Simulation summary

Pd₂SrSbAs in No. 129
functional: r2SCAN
remark: metallic, and in good metals electrons carry most of the heat
longitudinal sound speed: 3.98 km/s
transverse sound speed: 1.75 km/s
mean sound speed: 1.98 km/s
Debye temperature: 211 K
minimum lattice thermal conductivity: 0.53 W/(m K)

Al(OH)₂Br·2H₂O in No. 15
functional: r2SCAN+rVV10
longitudinal sound speed: 4.13 km/s
transverse sound speed: 2.08 km/s
mean sound speed: 2.33 km/s
Debye temperature: 315 K
minimum lattice thermal conductivity: 0.95 W/(m K)